{"compound": "Ti2AgIn", "space_group": "No. 123", "method": "SevenNet-l3i5 (machine-learned potential)", "unit cell volume [Å³]": 73.25, "number of atoms in the cell": 4}
{"compound": "rutile ZnF2", "space_group": "P42/mnm", "method": "r2SCAN", "conventional cell volume [Å³]": 69.18, "number of formula units Z": 2}
{"compound": "Ir2Cu2Zn3", "space_group": "No. 2", "method": "r2SCAN", "unit cell volume (Z = 1) [Å³]": 92.54}
{"compound": "Sn8S3Se4Te", "space_group": "No. 160", "method": "PBEsol", "unit cell volume (hexagonal axes) [Å³]": 1239, "number of formula units Z": 3, "volume per atom [Å³]": 25.81}
{"compound": "Ba4ZnCd3O4S4", "space_group": "Cm", "method": "SevenNet-0+D3(BJ) (machine-learned potential)", "unit cell volume [Å³]": 752.1, "number of formula units Z": 2, "volume per atom [Å³]": 23.50}
{"compound": "GaAl2PAs2", "space_group": "No. 156", "method": "LDA", "cell volume V [Å³]": 128.9, "number of atoms in the cell": 6}
{"compound": "MoPdSe4", "space_group": "No. 14", "method": "PBEsol", "conventional cell volume [Å³]": 227.7, "number of atoms in the cell": 12}
{"compound": "VCo2Si3", "space_group": "No. 160", "method": "PET-OMat-S (machine-learned potential)", "unit cell volume (hexagonal axes, Z = 3) [Å³]": 235.2, "volume per atom [Å³]": 13.07}
{"compound": "Cs2AgI", "space_group": "Fm-3m", "method": "r2SCAN+rVV10", "unit-cell volume (Z = 4) [Å³]": 713.4}
{"compound": "Cd3ZnO4", "space_group": "No. 6", "method": "MACE-MPA-0 (machine-learned potential)", "unit-cell volume [Å³]": 125.8, "number of atoms in the cell": 8, "volume per atom [Å³]": 15.73}
{"compound": "rock-salt SrS", "space_group": "Fm-3m", "method": "rSCAN", "conventional cell volume (Z = 4) [Å³]": 219.9, "volume per atom [Å³]": 27.48}
{"compound": "RbNpCl6", "space_group": "P-31c", "method": "r2SCAN+U", "volume of the unit cell [Å³]": 548.8, "number of atoms in the cell": 16}
{"compound": "tetragonal copper mercury iodide", "method": "BEEF-vdW", "unit cell volume [Å³]": 505.3, "number of atoms in the cell": 14}
{"compound": "hafnium silicate", "space_group": "No. 141", "method": "r2SCAN+rVV10", "unit cell volume [Å³]": 257.0, "number of atoms in the cell": 24}
{"compound": "AlGeSbO6", "space_group": "No. 149", "method": "r2SCAN", "volume of the conventional unit cell [Å³]": 88.65, "number of formula units Z": 1}
{"compound": "AlInN2", "space_group": "P-4m2", "method": "LDA", "cell volume (4 atoms) [Å³]": 50.05}
{"compound": "Ta2OsIr2NiZn2", "space_group": "No. 115", "method": "PBEsol", "cell volume V (8 atoms) [Å³]": 114.5, "volume per atom [Å³]": 14.31}
{"compound": "Sr3Pd4Ga2", "space_group": "No. 12", "method": "r2SCAN", "cell volume V [Å³]": 418.3, "number of atoms in the cell": 18, "volume per atom [Å³]": 23.24}
{"compound": "Li2RuGa3", "space_group": "R-3m", "method": "HSE06", "unit cell volume (hexagonal axes) [Å³]": 290.5, "number of atoms in the cell": 18}
{"compound": "Ag5In2Sn2", "space_group": "No. 2", "method": "r2SCAN", "unit-cell volume [Å³]": 187.0, "number of formula units Z": 1, "volume per atom [Å³]": 20.77}
{"compound": "Sr4CaMn2O6S2", "space_group": "No. 115", "method": "r2SCAN", "conventional cell volume (Z = 1) [Å³]": 251.7}
{"compound": "YNiSi", "space_group": "No. 62", "method": "r2SCAN", "unit-cell volume (12 atoms) [Å³]": 203.5, "volume per atom [Å³]": 16.96}
{"compound": "Au2Cu3NiIn2", "space_group": "No. 38", "method": "r2SCAN", "unit cell volume [Å³]": 244.3, "number of formula units Z": 2}
{"compound": "Ti4H3", "space_group": "P42/mmc", "method": "r2SCAN", "cell volume (14 atoms) [Å³]": 155.1}
{"compound": "Pr5W10Si10C3", "space_group": "No. 65", "method": "r2SCAN", "cell volume [Å³]": 961.5, "number of formula units Z": 2}
{"compound": "CdHgSSe", "space_group": "No. 156", "method": "PET-MAD-S 1.6 (machine-learned potential)", "conventional cell volume (4 atoms) [Å³]": 110.1}
{"compound": "Ag2PdSn", "space_group": "No. 156", "method": "LDA", "unit cell volume [Å³]": 69.92, "number of formula units Z": 1}
{"compound": "PdNiSi2", "space_group": "No. 11", "method": "PBEsol", "unit cell volume [Å³]": 105.9, "number of formula units Z": 2, "volume per atom [Å³]": 13.23}
{"compound": "nickel(II) chloride", "space_group": "No. 12", "method": "rVV10", "remark": "not the ground state", "unit cell volume [Å³]": 120.5, "number of formula units Z": 2}
{"compound": "Ba6PtRu2O12Cl2", "space_group": "P-3m1", "method": "r2SCAN", "unit-cell volume (23 atoms) [Å³]": 445.1}
{"compound": "Zr2Pb4C3Ge3", "space_group": "No. 156", "method": "PBE", "unit cell volume (Z = 1) [Å³]": 276.8}
{"compound": "IrPb", "space_group": "No. 194", "method": "PBEsol", "unit cell volume (4 atoms) [Å³]": 82.35, "volume per atom [Å³]": 20.59}